Simulation summary

Na2Gd2Ti3O10 (space group I4/mmm); DFT (r2SCAN); mean Bader charge on sodium atoms: 0.89 e; mean Bader charge on gadolinium atoms: 2.21 e; mean Bader charge on titanium atoms: 2.31 e; mean Bader charge on oxygen atoms: -1.31 e
La₅Ir₃In₂ (space group I2₁3, no. 199); DFT (r2SCAN); mean Bader charge on lanthanum atoms: 1.27 e; mean Bader charge on iridium atoms: -1.94 e; mean Bader charge on indium atoms: -0.28 e